DFT results

When ordered Ga₀.₅Al₀.₅Se₀.₇₅S₀.₂₅ (space group P3m1, No. 156) is calculated with r2SCAN+D3(BJ), the theoretical Eg is 1.36 eV. We ran GGA-PBEsol on Ru2 Si2 Zr1 (space group I4/mmm, No. 139) and found that its theoretical Eg is 0.00 eV. We ran HSE on the (10-10) surface of LaRhGa (space group P-62m) (6.1 Å film) and found that its E_vac − EF is 2.62 eV. When Mo2 O8 Ta1 (space group Cm, No. 8) is calculated with r2SCAN+U, the energy above the convex hull is 44 meV/atom, the D_calc is 4.71 g cm⁻³ and the heat of formation with spin-orbit effects included is -2.295 eV per atom. We ran GGA-PBEsol on Al1 B2 Ge1 W2 (space group Amm2, No. 38) and found that its mean atomic volume is 11.5 Å^3/atom. We ran r2SCAN+U+rVV10 on CdI2-type NiO₂ (for T = 300 K) and found that its median velocity of phonons carrying heat along the best-conducting direction is 4.5 km/s and its median lifetime of heat-carrying phonons along the direction of highest thermal conductivity is 27 ps. We ran HSE on C2 Si1 Ta2 V1 (space group I4mm, No. 107) and found that its theoretical Eg is 0.00 eV. When NiMnFeSe3 (space group P21/m) is calculated with r2SCAN+rVV10, the mean atomic volume is 19.7 Å^3/atom. We ran an optimally tuned hybrid (PBE-based, with a spin-orbit correction) on O9 Rb2 Si4 (space group P6₃/m, No. 176) and found that its theoretical difference between the minimum direct gap and the fundamental gap with the optimally tuned hybrid functional is 0.37 eV. When electrons in the conduction band of As1 F7 Sr1 (space group P-1, No. 2) is calculated with r2SCAN+SOC, the 900 K Seebeck coefficient when doped to 1e+18 carriers per cubic centimeter is -638 μV/K, the 900 K Seebeck coefficient when doped to 1e+19 carriers per cubic centimeter is -440 μV/K, the 900 K Seebeck coefficient when doped to 1e+20 carriers per cubic centimeter is -246 μV/K and the 900 K Seebeck coefficient when doped to 1e+21 carriers per cubic centimeter is -81 μV/K. We ran HSE on Br4 K2 O2 Os1 (space group I4/mmm, No. 139) and found that its ΔEf is -1.18 eV per atom. We ran r²SCAN on Cs16Ag7BiIn8Cl48 (space group Fm-3m) and found that its G is 12 GPa and its Young's modulus is 33 GPa. When substitutional S on the O site in ordered Hf₀.₅Zr₀.₅O₂ (space group P2₁, No. 4) (Wyckoff position 2a (0.43, 0.14, 0.37)) is calculated with DD-RSH-CAM (remark: further charges may be stable), the E_ZPL (hole capture, initial charge -1) is 5.99 eV, the Franck-Condon shift dFC for capture of a hole by a center of charge -1 is 0.71 eV, the ⟨ħω⟩ (h⁺ capture, initial q = -1) is 69 meV, the lower limit on the Huang–Rhys factor for hole capture by a center of charge -1 is 10.3, the classical activation energy for non-radiative capture of a hole by the defect with charge -1 is 9.85 eV and the photoluminescence peak energy for radiative recombination of a valence-band hole with the defect in charge state -1 is 5.28 eV. We ran LAK on ordered Y₂Sn₀.₅Ge₀.₅Se (space group P2/m, No. 10) and found that its ΔEf is -1.37 eV per atom. We ran GGA-PBEsol on substitutional Cl on the O site in double perovskite Ba₂DyNbO₆ (16.7% Cl substitution) and found that its degree of spin polarisation around EF is -77.52 %, its net μ_spin per cell is 4.023 μB and its highest spin moment of any atom is 4.535 μB. We ran a dielectric-dependent hybrid+SOC on the interface of AgTa₀.₇₅Nb₀.₂₅O₃ with K₀.₅Na₀.₅Ta₀.₇₅Nb₀.₂₅O₃, strained to AgTa₀.₇₅Nb₀.₂₅O₃ (001) (remark: this method failed a lab check: barrier for electrons) and found that its conduction band offset of K₀.₅Na₀.₅Ta₀.₇₅Nb₀.₂₅O₃ with respect to AgTa₀.₇₅Nb₀.₂₅O₃ is 0.023 eV.